Calculated properties

ScNiGe [P-62m]
functional: PBEsol
wavenumber of the lowest-lying optical phonon at the Brillouin zone centre (negative if imaginary): 94.62 cm^-1
ab-plane electron-phonon resistivity at room temperature: 38.86 μΩ cm
phonon contribution to the c-axis resistivity at room temperature: 18.11 μΩ cm
electron-phonon coupling constant λ: 0.285
electronic MFP λ_e (T = 300 K): 5.875 nm